Q: What does Boltzmann equation in PET-MAD (on a structure that the potential relaxed and DFT didn't) give for orthorhombic ZrO2 [Pbcn] (temperature: 300)?
A: The MLIP-BTE mean free path Λ_50 at 50% thermal conductivity accumulation at 300 K is 10.9 nm.